DFT results

Compound & Symmetry & Case & Theory & Migration barrier in all three directions [eV] \\
\hline
Ruddlesden-Popper Ba2SnO4 & I4/mmm & O migration by the vacancy mechanism, charge: -2, path: the easiest that leads in all three directions & r2SCAN on a learned potential's paths & 2.09 \\